Computed values

Q: What does r²SCAN give for AuSc₃N₂ (space group P6₃/mmc)?
A: The density of states at the Fermi energy including spin-orbit interaction is 0.43 per eV per atom.

Q: What does r²SCAN give for Y₂RuAu (space group Fm3̄m)?
A: The density of states at the Fermi energy including spin-orbit interaction is 0.56 per eV per atom.

Task: estimate the r²SCAN result for WNiP (space group P6̄2m).
Answer: density of states at the Fermi energy including spin-orbit interaction 0.76 per eV per atom and cohesion energy calculated with SO coupling 5.52 eV per atom

Q: What does r²SCAN give for FeCoPdPt (space group I-4m2)?
A: The density of states at the Fermi energy including spin-orbit interaction is 0.46 per eV per atom.

Task: estimate the r²SCAN+rVV10 result for La₃CoBi (space group I4/mcm).
Answer: density of states at the Fermi energy including spin-orbit interaction 0.55 per eV per atom

Q: What does r²SCAN give for Li3Pu2ZrS6 (space group C2/m)?
A: The density of states at the Fermi energy including spin-orbit interaction is 0.36 per eV per atom.

Q: What does r²SCAN give for Hf₅Ir₃ (space group P6₃/mcm)?
A: The density of states at the Fermi energy including spin-orbit interaction is 0.89 per eV per atom and the cohesion energy calculated with SO coupling is 7.03 eV per atom.

Task: estimate the r²SCAN result for CoPt3 (space group R-3m).
Answer: density of states at the Fermi energy including spin-orbit interaction 0.92 per eV per atom and cohesion energy calculated with SO coupling 5.09 eV per atom

Task: estimate the r²SCAN result for ScHf₂B₆ (space group P6/mmm).
Answer: density of states at the Fermi energy including spin-orbit interaction 0.16 per eV per atom and cohesion energy calculated with SO coupling 6.95 eV per atom

Q: What does r²SCAN give for Zr₅Ru₆Sn (space group Immm)?
A: The density of states at the Fermi energy including spin-orbit interaction is 0.14 per eV per atom.

Q: What does r²SCAN give for WMnB (space group Pnma)?
A: The density of states at the Fermi energy including spin-orbit interaction is 0.32 per eV per atom and the cohesion energy calculated with SO coupling is 6.02 eV per atom.

Q: What does r²SCAN+rVV10 give for AuSn₃Te₄ (space group R3m)?
A: The density of states at the Fermi energy including spin-orbit interaction is 0.37 per eV per atom.

Task: estimate the r²SCAN result for Hf₂Co₂Ir₂InAl (space group P4̄m2).
Answer: density of states at the Fermi energy including spin-orbit interaction 0.28 per eV per atom

Task: estimate the r²SCAN result for NiCu4Au2 (space group I4/mmm).
Answer: density of states at the Fermi energy including spin-orbit interaction 0.39 per eV per atom

Task: estimate the r²SCAN result for Hf₄AlN₂ (space group Cmcm).
Answer: density of states at the Fermi energy including spin-orbit interaction 0.33 per eV per atom and cohesion energy calculated with SO coupling 6.55 eV per atom

Q: What does r²SCAN+U give for CrTa2O6 (space group P42/mnm)?
A: The density of states at the Fermi energy including spin-orbit interaction is 0.23 per eV per atom.

Q: What does r²SCAN give for Pd₂AgBi (space group P4/mmm)?
A: The density of states at the Fermi energy including spin-orbit interaction is 0.33 per eV per atom.

Q: What does r²SCAN give for NiIr4Ga5 (space group P4/mmm)?
A: The density of states at the Fermi energy including spin-orbit interaction is 0.34 per eV per atom.

Q: What does r²SCAN give for CaPt₃Ga₄ (space group P4/mmm)?
A: The density of states at the Fermi energy including spin-orbit interaction is 0.43 per eV per atom.

Q: What does r²SCAN give for MgIr₂Ga₂ (space group P4/mbm)?
A: The density of states at the Fermi energy including spin-orbit interaction is 0.25 per eV per atom.

Task: estimate the r²SCAN result for Zr₂Ir₂Au (space group P4/mbm).
Answer: density of states at the Fermi energy including spin-orbit interaction 0.52 per eV per atom

Q: What does r²SCAN+rVV10 give for MnTeSe4 (space group C2/m)?
A: The density of states at the Fermi energy including spin-orbit interaction is 0.24 per eV per atom.

Q: What does r²SCAN give for Mn₃Pt₁₂Sb (space group P4/mmm)?
A: The density of states at the Fermi energy including spin-orbit interaction is 0.67 per eV per atom.

Task: estimate the r²SCAN result for PrPt₂B₂C (space group I4/mmm).
Answer: density of states at the Fermi energy including spin-orbit interaction 0.34 per eV per atom

Q: What does r²SCAN+U give for NiSbO₄ (space group I4₁md)?
A: The density of states at the Fermi energy including spin-orbit interaction is 0.03 per eV per atom.

Task: estimate the r²SCAN+rVV10 result for Ba₃Sn₂Bi₂ (space group C2/m).
Answer: density of states at the Fermi energy including spin-orbit interaction 0.30 per eV per atom

Q: What does r²SCAN give for YbNi2Ge2 (space group I4/mmm)?
A: The density of states at the Fermi energy including spin-orbit interaction is 1.34 per eV per atom.

Task: estimate the r²SCAN result for SrPtIn₅ (space group P4/mmm).
Answer: density of states at the Fermi energy including spin-orbit interaction 0.33 per eV per atom

Q: What does r²SCAN give for Hf₃TcRu₂ (space group P4/mmm)?
A: The density of states at the Fermi energy including spin-orbit interaction is 0.34 per eV per atom.

Q: What does r²SCAN give for Hf₂ZrTiN (space group P4/mmm)?
A: The density of states at the Fermi energy including spin-orbit interaction is 0.96 per eV per atom and the cohesion energy calculated with SO coupling is 6.17 eV per atom.

Q: What does r²SCAN give for CaIrGa₆ (space group P4/mmm)?
A: The density of states at the Fermi energy including spin-orbit interaction is 0.31 per eV per atom.

Q: What does r²SCAN give for iron distannide (space group I4/mcm)?
A: The density of states at the Fermi energy including spin-orbit interaction is 0.18 per eV per atom.